First-principles data

Task: estimate the DFT (r2SCAN) result for Co3Al4 (space group I4/mmm) (+0.75% biaxial strain in the (001) plane) (remark: doubtful).
Answer: orbital moment m_orb of the most strongly magnetic element 0.043 μB, ΔE vs. the undeformed cell 0.863 meV/atom and average in-plane stress (tensile positive) 1.540 GPa

Task: estimate the DFT (r2SCAN) result for dicobalt boride (space group I4/mcm) (-1.2% biaxial strain in the (001) plane) (remark: doubtful).
Answer: orbital moment m_orb of the most strongly magnetic element 0.035 μB, ΔE vs. the undeformed cell 3.753 meV/atom and average in-plane stress (tensile positive) -6.267 GPa